DFT results

Q: What does DFT-r2SCAN give for CaLaCu₄ (P6/mmm, no. 191)?
A: The total magnetic moment is 0.00 μB/formula unit.

Task: estimate the DFT-r2SCAN result for InSe₃ (P1, no. 1).
Answer: total spin moment 0.00 μB per formula unit

Task: estimate the DFT-r2SCAN result for SrBiO₂I (Cmmm, no. 65).
Answer: net moment 0.00 μB/formula unit

Q: What does DFT-r2SCAN give for TlSr2Cr2OsO12 (C2/c) (remark: the magnetic order is undecided)?
A: The total magnetic moment is 1.00 μB per formula unit.

Q: What does r2SCAN+rVV10 give for NiAlSi₂ (R3̄m, no. 166)?
A: The total magnetic moment is 0.00 μB per formula unit.

Task: estimate the r2SCANh result for CuCd₂ZnS₄ (I4̄2m, no. 121) (remark: the magnetic order is undecided).
Answer: magnetic moment 0.00 μB/formula unit

Task: estimate the r2SCAN+U result for Li2CrO3 (Cmcm).
Answer: magnetic moment 0.00 μB per formula unit

Q: What does rev-vdW-DF2 give for ZrSiPo (P4/nmm, no. 129)?
A: The total spin moment is 0.00 μB/formula unit.

Q: What does DFT-r2SCAN give for ThAl₂Si₂ (P4/mmm, no. 123)?
A: The net moment is 0.00 μB/formula unit.

Q: What does DFT-r2SCAN give for La2FeIr4P3 (P-4m2)?
A: The magnetic moment is 0.00 μB/formula unit.

Q: What does r2SCAN+U give for SrCoFeO₄ (Cc, no. 9)?
A: The total magnetic moment is 1.00 μB/formula unit.

Q: What does DFT-r2SCAN give for CuAlSnGeN₄ (I4̄, no. 82)?
A: The net magnetic moment is 0.00 μB/formula unit.